Computed values

## monoclinic TaZrSe4 in No. 10
r2SCAN+rVV10 results
resistivity–mean free path product along the worst axis: 205 ×10⁻¹⁶ Ω m²